DFT results

PET-MAD-S 1.6 (machine-learned potential) predicts that Ge3Ni5 (space group C2/c) has a volume of the unit cell (Z = 4) of 387.4 Å³ and a volume per atom of 12.11 Å³.

r2SCAN gives AgAl2AuTi2 (space group P-6m2) a volume of the unit cell (Z = 1) of 97.99 Å³ and a volume per atom of 16.33 Å³.

MS-B86bl gives AcNaSe2Sr2Te2 (space group P2/m) a volume of the unit cell of 277.1 Å³ and a number of atoms in the cell of 8.

rev-vdW-DF2 gives ZrPI (space group R-3m) a volume of the unit cell (hexagonal axes, Z = 6) of 497.0 Å³.

r²SCAN+U+rVV10 gives haydeeite (Cl2Cu3H6MgO6) a volume of the unit cell (18 atoms) of 190.1 Å³.

r²SCAN+U predicts that MgMnO2 (space group R-3m) has a volume of the unit cell (hexagonal axes) of 121.7 Å³, a number of formula units Z of 3 and a volume per atom of 10.14 Å³.

r2SCAN predicts that ScYIr4 (space group F-43m) has a volume of the unit cell of 413.8 Å³ and a number of formula units Z of 4.

HSE06 predicts that AgF6Ta (space group P42/mcm) has a volume of the unit cell (Z = 2) of 251.1 Å³.

r²SCAN+U gives NiCrF6 (space group R-3) a volume of the unit cell (hexagonal axes) of 280.1 Å³, a number of formula units Z of 3 and a volume per atom of 11.67 Å³.

PBE+U predicts that Co3Cr2O8Zn (space group C2) has a volume of the unit cell of 299.6 Å³ and a number of atoms in the cell of 28.

r2SCAN predicts that La4Si3 (space group I-43d) has a volume of the unit cell of 816.5 Å³ and a number of atoms in the cell of 28.

PET-OMat-S (machine-learned potential) gives CGe2Sn7 (space group Imm2) a volume of the unit cell of 588.3 Å³ and a number of formula units Z of 2.